DFT results

Crystal	Symmetry	Functional	Remark	Result
half-Heusler BiPdLu	-	r²SCAN	-	volume of the unit cell 288.2 Å³; number of formula units Z 4
NiO	Fm-3m	GGA-PBE	not the ground state; doubtful	volume of the unit cell (8 atoms) 75.37 Å³; volume per atom 9.421 Å³
Hf3CO	R3m, #160	r²SCAN	-	volume of the unit cell (hexagonal axes) 214.3 Å³; number of formula units Z 3; volume per atom 14.29 Å³
B2 ruthenium monosilicide	-	r²SCAN	-	volume of the unit cell 24.72 Å³; number of formula units Z 1
PdS (palladium sulfide)	P42/mmc, #131	MACE-MPA-0 (machine-learned potential)	-	volume of the unit cell (4 atoms) 77.36 Å³; volume per atom 19.34 Å³
VWTa2C4	Amm2, #38	r2SCAN+SOC	-	volume of the unit cell 171.3 Å³; number of formula units Z 2; volume per atom 10.71 Å³
zincblende copper(I) chloride	F-43m, #216	GFN1-xTB (tight binding)	-	volume of the unit cell 167.1 Å³; number of formula units Z 4
AlB2-type yttrium diboride	P6/mmm, #191	r²SCAN	-	volume of the unit cell (3 atoms) 36.45 Å³
Pt3Se4TeS	Cm, #8	optB88-vdW	-	volume of the unit cell 405.7 Å³; number of formula units Z 2
fcc gold	-	GGA-PBEsol	-	volume of the unit cell 68.99 Å³; number of atoms in the cell 4
NbO2I	Pnma, #62	rev-vdW-DF2	-	volume of the unit cell 308.9 Å³; number of atoms in the cell 16
Sr2AgSbO6	I4/m	MACE-MPA-0 (machine-learned potential)	-	volume of the unit cell 282.8 Å³; number of formula units Z 2; volume per atom 14.14 Å³
Ca2PbZr3O9	Pnma	r²SCAN	-	volume of the unit cell 799.2 Å³; number of formula units Z 4
CoV7	Pm-3, #200	MACE-MPA-0 (machine-learned potential)	-	volume of the unit cell 102.1 Å³; number of formula units Z 1
InAl3Zn2Se8	C2, #5	PET-MAD-S 1.6 (machine-learned potential)	-	volume of the unit cell 697.9 Å³; number of formula units Z 2; volume per atom 24.93 Å³
Bi3Fe3S8	R-3m	PET-OMat-S (machine-learned potential)	-	volume of the unit cell (hexagonal axes) 970.4 Å³; number of formula units Z 3
beta-beryllium oxide	-	r²SCAN	-	volume of the unit cell (Z = 4) 57.12 Å³; volume per atom 7.140 Å³
TlKSSe	I212121, #24	GGA-PBEsol	-	volume of the unit cell 502.7 Å³; number of formula units Z 4
GeSi6C7	R3m	PET-OMAD-S (machine-learned potential)	-	volume of the unit cell (hexagonal axes, Z = 3) 443.7 Å³
Sr3TeS6	C2/m, #12	r²SCAN	-	volume of the unit cell 536.8 Å³; number of formula units Z 2
SnZrPd2	Fm-3m, #225	PET-MAD (a learned potential that was trained on r2SCAN), at its own relaxed structure and not DFT's	-	volume of the unit cell 285.6 Å³; number of atoms in the cell 16
Ti2I3Br3	Pm, #6	PBE+D3(BJ)	-	volume of the unit cell 247.3 Å³; number of formula units Z 1; volume per atom 30.91 Å³
Co6U3ScGe2	P3m1, #156	AM05	-	volume of the unit cell (Z = 1) 166.1 Å³; volume per atom 13.84 Å³
La2CaO4	Fd-3m, #227	CAM-B3LYP	-	volume of the unit cell 1052 Å³; number of atoms in the cell 56; volume per atom 18.79 Å³